DFT results

compound & space group & theory & result \\
\hline
HfTa2W3C6 & P4mm & PET-MAD-S 1.6 (machine-learned potential) & unit cell volume 130.4 Å³; number of formula units Z 1; volume per atom 10.87 Å³ \\
monoclinic C$_{8}$H$_{3}$Cl$_{2}$CuNO$_{4}$ & No. 14 & r2SCAN+rVV10 & unit cell volume 972.8 Å³; number of formula units Z 4 \\
trigonal ScAgSe$_{2}$ & No. 156 & MACE-MPA-0 (machine-learned potential) & unit cell volume (Z = 1) 97.72 Å³; volume per atom 24.43 Å³ \\
cubic Sr$_{2}$NiRhO$_{6}$ & No. 225 & r2SCAN+U & unit cell volume 480.8 Å³; number of atoms in the cell 40 \\